We ran r2SCAN meta-GGA on tetragonal Mo1 N1 (I4₁md) (no spin) and found that its E_form is -0.44 eV atom⁻¹. In experiments on Mo1 N1 (phase not stated), the formation enthalpy is -17 kcal/mol.

We ran r2SCAN+D3(BJ) on a nanosheet of trigonal Cl5 I1 Mg3 (P31m) (1 layer) and found that its cleavage energy Ecl is 0.16 J m-2.

We ran a calculation of masses (PBEsol's bands fitted to HSE06's, without spin-orbit coupling) on SrBe2As2 (P-3m1) and found that its HSE06 conduction-band complexity factor is 12.4, its m*_DOS,e (HSE06) is 2.25 m₀, its HSE06 conduction-band effective mass in the light-mass direction is 0.29 m₀, its effective mass m* of electrons along the axis of largest mass from the HSE06 hybrid functional is 6.46 m₀, its smallest HSE06-calculated vertical energy difference between the electron band and the next band near the CB edge is 0.97 eV and its assured HSE06 conduction-band complexity factor is 10.8.

When bcc Ta is calculated with DFT-LDA, the DOS within ~0.4 eV of EF is 1.249 states/eV per atom.

We ran HSE06 hybrid DFT on La2Ag2O2Br5 (C2/m) and found that its computed direct gap Eg^dir is 1.92 eV.

When rhombohedral Mg1 Se3 Ti1 (R-3) is calculated with GGA-PBEsol, the c33 is 99.59 GPa, the c44 is 26.50 GPa, the Poisson's ratio νH in the Hill approximation is 0.315, the longitudinal wave velocity of the polycrystalline aggregate is 4.610 km s⁻¹, the polycrystalline shear wave velocity is 2.398 km s⁻¹ and the elastic-constant Debye temperature TD is 286.6 K.

When AgCd (Pm-3m) (at 6 GPa) is calculated with PET-OMAD-S (machine-learned potential) (remark: without LO-TO splitting), the ω_max(Γ) is 160 cm^-1.

When rock-salt SnTe is calculated with GGA-PBEsol, the bulk elastic modulus is 48 GPa. When SnTe (Fm-3m) is measured, the bulk modulus is 42 GPa (rock-salt).